First-principles data

Q: What does DFT (r2SCAN) give for double perovskite OsNiCa$_2$O$_6$?
A: The total magnetic moment is 0.00 μB per formula unit.

Task: estimate the r2SCAN+rVV10 result for Ta$_2$SrCl$_{12}$ (Pa$\bar{3}$, cubic).
Answer: net moment 0.00 μB per formula unit

Q: What does hybrid DFT (HSE06) give for NiMn$_2$Pt$_6$Fe$_3$ (C2/m, monoclinic) (remark: not the ground state; doubtful: the cell isn't fully relaxed)?
A: The total spin moment is 22.13 μB per formula unit.

Q: What does r2SCAN+U give for HfFeAcO$_5$ (C2/c, monoclinic)?
A: The net magnetic moment is 0.00 μB/formula unit.

Q: What does r2SCAN+U give for FeNa$_3$O$_4$ (Pmn2$_1$, orthorhombic)?
A: The total spin moment is 0.00 μB/formula unit.

Task: estimate the DFT (PBE) result for BeAuPtNb$_5$ (Fmmm, orthorhombic).
Answer: net moment 0.00 μB per formula unit

Q: What does DFT (r2SCAN) give for Pa$_2$O$_4$Se (R$\bar{3}$m, rhombohedral)?
A: The total spin moment is 0.00 μB per formula unit.

Q: What does DFT (r2SCAN) give for V$_2$NiF$_{12}$ (P$\bar{1}$, triclinic)?
A: The total spin moment per formula unit is 2.00 μB.

Task: estimate the DFT (PBE) result for Al$_6$Ni$_6$Li (P6/mmm, hexagonal).
Answer: net magnetic moment 0.00 μB/formula unit

Task: estimate the r2SCAN+rVV10 result for BiCrO$_3$ (Pm$\bar{3}$m, cubic) (remark: not the ground state).
Answer: net moment 2.99 μB/formula unit

Q: What does DFT (r2SCAN) give for ReTaY$_2$N$_6$ (Pmn2$_1$, orthorhombic)?
A: The total magnetic moment is 0.00 μB per formula unit.

Q: What does DFT (r2SCAN) give for MgBa$_3$O (Pm$\bar{3}$m, cubic)?
A: The total spin moment per formula unit is 0.00 μB.